[DFT-r2SCAN] orthorhombic HgMgS₂ [Pmc2₁], (010)-oriented surface, d_slab = 14.0 Å: surface electron affinity = 4.64 eV
[DFT-HSE06] Ba2LaBiO6 [C2/m], (11-1) surface, ending in O over LaBiO2, from the bulk band edges: surface electron affinity = 2.24 eV
[DFT-r2SCAN] CaO₆Si₂Zn clinopyroxene, (111̄)-oriented surface, terminated by CaO over SiO, from the bulk band edges: surface electron affinity = 1.28 eV
[DFT-r2SCAN] YScO3 [R-3], (0001) surface, ending in Sc over 3 O, from the bulk band edges: surface electron affinity = -0.79 eV
[r²SCAN+rVV10] orthorhombic C₂CuN₃ [Cmcm], (100)-oriented surface, terminated by C2CuN3 over C2CuN3, from the bulk band edges: surface electron affinity = 3.47 eV
[DFT-r2SCAN] monoclinic Bi₂O₆W [C2/m], (001)-oriented surface, terminated by Bi over O, from the bulk band edges: surface electron affinity = 3.19 eV
[DFT-PBEsol] rhombohedral CsO₂Tl [R3̄m], (112̄0)-oriented surface, d_slab = 5.3 Å: surface electron affinity = 2.68 eV
[DFT-HSE06] triclinic F₁₂NiSb₂ [P1̄], (111̄)-oriented surface, terminated by 2 F over 4 F, from the bulk band edges: surface electron affinity = 5.23 eV
[r²SCAN+rVV10] orthorhombic As₂Cs₂Si [Ibam], (130)-oriented surface, terminated by Cs over As and CsAs, from the bulk band edges: surface electron affinity = 0.46 eV
[DFT-r2SCAN] GaAl3P4 [P-43m], (100) surface, ending in Ga (out of GaAl) over 2 P, from the bulk band edges: surface electron affinity = 3.58 eV
[DFT-HSE06] orthorhombic AgAlSSe [I2₁2₁2₁], (101)-oriented surface, terminated by Se over Al, from the bulk band edges: surface electron affinity = 3.97 eV
[DFT-HSE06] orthorhombic Cd₂Se₃Zn [Imm2], (100)-oriented surface, terminated by Cd2Se3Zn over Cd2Se3Zn, from the bulk band edges: surface electron affinity = 4.52 eV